DFT results

[r²SCAN+rVV10] monoclinic TeSe₅ in C2: 50 K vibrational entropy = 48.0 J/(mol K), 100 K vibrational entropy = 111.6 J/(mol K), 200 K vibrational entropy = 199.8 J/(mol K), 298 K vibrational entropy = 256.2 J/(mol K), 600 K vibrational entropy = 358.8 J/(mol K), 1000 K vibrational entropy = 435.0 J/(mol K)
[r2SCAN] rhombohedral LaSr₂SbO₆ in R-3: 50 K vibrational entropy = 25 J/(mol K), 100 K vibrational entropy = 78 J/(mol K), 200 K vibrational entropy = 175 J/(mol K), 298 K vibrational entropy = 251 J/(mol K), 600 K vibrational entropy = 407 J/(mol K), 1000 K vibrational entropy = 530 J/(mol K)
[r2SCAN] Na2S2O8 in P-1: 50 K vibrational entropy = 24 J/(mol K), 100 K vibrational entropy = 76 J/(mol K), 200 K vibrational entropy = 167 J/(mol K), 298 K vibrational entropy = 240 J/(mol K), 600 K vibrational entropy = 401 J/(mol K), 1000 K vibrational entropy = 540 J/(mol K)
[r²SCAN+rVV10] monoclinic Cu₂Ba₃Cs₂Sb₂S₁₀ in C2/m: 50 K vibrational entropy = 124 J/(mol K), 100 K vibrational entropy = 302 J/(mol K), 200 K vibrational entropy = 560 J/(mol K), 298 K vibrational entropy = 732 J/(mol K), 600 K vibrational entropy = 1053 J/(mol K), 1000 K vibrational entropy = 1292 J/(mol K)